* CdK3B5O10 [P21/c]: optB88-vdW formation energy -2.43 eV/atom
* TaCoNiPt [Pmmm]: r²SCAN formation energy -0.39 eV/atom